Simulation summary

orthorhombic bismuth manganite
functional: DFT (r2SCAN)
total magnetic moment per formula unit: 4.0 μB

potassium yttrium zirconium oxide (KYZrO4) [Pbcm, no. 57]
functional: DFT (r2SCAN)
total magnetic moment per formula unit: 0.00 μB

SrCuAsH [P4/nmm]
functional: r2SCAN+rVV10
total magnetic moment per formula unit: 0.00 μB

Ca2InVO5 [Ima2]
functional: DFT (r2SCAN)
remark: another spin order may be lower
total magnetic moment per formula unit: 1.99 μB

ZnB12C2 [Imma, no. 74]
functional: DFT (r2SCAN)
total magnetic moment per formula unit: 0.00 μB

Hf2FeCoIr2Ga2 [P-4m2]
functional: DFT (r2SCAN)
total magnetic moment per formula unit: 0.00 μB

CaAuSi3 [I4mm]
functional: DFT (r2SCAN)
total magnetic moment per formula unit: 0.00 μB

potassium cadmium zinc sulfide (K4CdZnS4) [Pccm, no. 49]
functional: r2SCAN+rVV10
total magnetic moment per formula unit: 0.00 μB